First-principles data

Task: estimate the PET-OMAD-S (machine-learned potential) result for K2ZrO3 (Pnma).
Answer: unit cell volume 419.8 Å³ and number of formula units Z 4